formula  space group  theory  remark  result
ZrPtS4  P2/m  r2SCAN+D3(BJ)  -  conventional cell volume (6 atoms) 123.4 Å³
AsO$_{2}$ (arsenic dioxide)  Pmna, orthorhombic  r2SCAN+rVV10  -  conventional cell volume 155.2 Å³; number of formula units Z 4
Ba$_{3}$Cr$_{4}$(AsP$_{3}$O$_{12}$)(PO$_{4}$)$_{5}$  P1, triclinic  r2SCAN+U  -  conventional cell volume (48 atoms) 631.7 Å³
RePt$_{2}$  Cmcm, orthorhombic  r2SCAN+SOC  -  conventional cell volume (Z = 4) 178.9 Å³
HgZn$_{5}$S$_{4}$Te$_{2}$  Cm, monoclinic  HSE06  -  conventional cell volume (24 atoms) 570.3 Å³
WCrO$_{6}$  Cmmm, orthorhombic  r2SCAN  -  conventional cell volume 666.5 Å³; number of formula units Z 6
YAl2  Fd-3m  MACE-MPA-0 (machine-learned potential)  -  conventional cell volume (Z = 8) 488.9 Å³
Nb$_{6}$SnPb  Pm$\bar{3}$, cubic  LDA  -  conventional cell volume 143.4 Å³; number of atoms in the cell 8
rock salt carborundum  -  PBEsol  -  conventional cell volume (Z = 4) 65.70 Å³; volume per atom 8.213 Å³
LiBa$_{4}$Ga$_{5}$Se$_{12}$  P$\bar{4}$2$_{1}$c, tetragonal  r2SCAN0  -  conventional cell volume 1223 Å³; number of formula units Z 2
GdAt$_{2}$Cl  C2/m, monoclinic  r2SCAN+rVV10  -  conventional cell volume 688.0 Å³; number of atoms in the cell 16
NbAs  I41md  rev-vdW-DF2  -  conventional cell volume 140.4 Å³; number of formula units Z 4
MgHgSn$_{2}$P$_{4}$  I$\bar{4}$, tetragonal  r2SCAN  -  conventional cell volume 403.4 Å³; number of formula units Z 2; volume per atom 25.21 Å³
Pd$_{2}$TlH  I$\bar{4}$m2, tetragonal  r2SCAN+rVV10  -  conventional cell volume 110.5 Å³; number of formula units Z 2; volume per atom 13.81 Å³
Gd$_{2}$Te$_{3}$ (gadolinium sesquitelluride)  R$\bar{3}$, rhombohedral  r2SCAN+rVV10  -  conventional cell volume (hexagonal axes, 60 atoms) 2210 Å³
anti-CdI2-type dititanium monoxide  -  HISS  -  conventional cell volume 35.33 Å³; number of atoms in the cell 3
Mo4Ag3  Fmmm  MACE-MPA-0 (machine-learned potential)  -  conventional cell volume (Z = 4) 463.1 Å³
K$_{2}$Ni$_{2}$NpS$_{4}$  C2/m, monoclinic  r2SCAN  -  conventional cell volume (Z = 2) 392.9 Å³; volume per atom 21.83 Å³
YSc2InN  P4/mmm  SevenNet-l3i5 (machine-learned potential)  -  conventional cell volume (5 atoms) 98.98 Å³
TlGeSbBr$_{6}$  P312, trigonal  PET-OMat-S (machine-learned potential)  -  conventional cell volume 342.8 Å³; number of formula units Z 1
Zr$_{3}$HfAl$_{2}$C$_{2}$  P$\bar{3}$m1, trigonal  PBEsol  -  conventional cell volume 269.3 Å³; number of atoms in the cell 16
Ba$_{2}$PO$_{3}$N  Pnma, orthorhombic  r2SCANh  -  conventional cell volume 446.9 Å³; number of atoms in the cell 28
ScZrPd6  P4/mmm  PBEsol  -  conventional cell volume 123.7 Å³; number of formula units Z 1
ScZr3C3Br2  P2/c  r2SCAN  -  conventional cell volume 615.2 Å³; number of formula units Z 4
InAlS2Se  Cmc21  MACE-MPA-0+D3(BJ) (machine-learned potential)  -  conventional cell volume (Z = 4) 456.3 Å³
Co$_{2}$Ag$_{2}$Cu$_{3}$  Cm, monoclinic  HSE06  doubtful  conventional cell volume 196.0 Å³; number of formula units Z 2
Co$_{2}$AgSn$_{4}$  R$\bar{3}$m, rhombohedral  PBEsol  -  conventional cell volume (hexagonal axes) 401.5 Å³; number of atoms in the cell 21
C$_{24}$H$_{34}$CoN$_{2}$O$_{10}$  P$\bar{1}$, triclinic  r2SCAN+rVV10  -  conventional cell volume (Z = 1) 596.4 Å³
ZnCrF$_{7}$  Imma, orthorhombic  r2SCAN+U  -  conventional cell volume 495.7 Å³; number of formula units Z 4
AgAu$_{2}$In  P4/mmm, tetragonal  r2SCAN  -  conventional cell volume (4 atoms) 73.76 Å³
Na$_{2}$PtTe$_{2}$  Immm, orthorhombic  HSE06+D3  -  conventional cell volume (Z = 2) 283.5 Å³
rock-salt TaC  Fm-3m  LAK  -  conventional cell volume 90.73 Å³; number of atoms in the cell 8; volume per atom 11.34 Å³